{"formula": "VCo3Al2", "sg": "P4/mmm", "xc": "GGA-PBEsol", "unit cell volume [Å³]": 68.61, "number of atoms in the cell": 6}
{"formula": "HfSi3O8", "sg": "#160", "xc": "SevenNet-0 (machine-learned potential)", "unit cell volume (hexagonal axes) [Å³]": 722.4, "number of atoms in the cell": 36}
{"formula": "TiTa2NbC4", "sg": "#2", "xc": "GGA-PBEsol", "unit cell volume [Å³]": 85.72, "number of atoms in the cell": 8, "volume per atom [Å³]": 10.72}
{"formula": "MgAl2GeP4", "sg": "#7", "xc": "r²SCAN", "unit cell volume [Å³]": 340.8, "number of formula units Z": 2}
{"formula": "AuTe2Cl", "sg": "Cmcm", "xc": "r2SCAN+rVV10", "unit cell volume (16 atoms) [Å³]": 426.9}
{"formula": "Sr4NiAu", "sg": "#11", "xc": "r²SCAN", "unit cell volume [Å³]": 456.1, "number of formula units Z": 2}
{"formula": "Rb2Ag2HfTe4", "sg": "#21", "xc": "r2SCAN+rVV10", "unit cell volume (18 atoms) [Å³]": 616.1}
{"formula": "Th2Pd2In", "sg": "P4/mbm", "xc": "r²SCAN", "unit cell volume [Å³]": 240.4, "number of formula units Z": 2, "volume per atom [Å³]": 24.04}
{"formula": "RhTaO4", "sg": "#109", "xc": "r²SCAN", "unit cell volume [Å³]": 269.3, "number of atoms in the cell": 24}
{"formula": "Rb2ZrS4", "sg": "#61", "xc": "r2SCAN+rVV10", "unit cell volume (Z = 8) [Å³]": 1549}
{"formula": "MgCdZn2Si2O8", "sg": "#12", "xc": "GGA-PBEsol", "unit cell volume (28 atoms) [Å³]": 285.1, "volume per atom [Å³]": 10.18}
{"formula": "sodium arsenide (Na3As)", "sg": "#194", "xc": "MACE-MPA-0 (machine-learned potential)", "unit cell volume (Z = 2) [Å³]": 202.9}